Simulation summary

a dielectric-dependent hybrid + SOC run on β-Ga2O3/β-AlIn0.5Ga0.5O3 on β-AlIn0.5Ga0.5O3(001) (remark: this method failed a lab check: barrier for holes) finished: valence band offset (first layer relative to the second layer) = 0.022 eV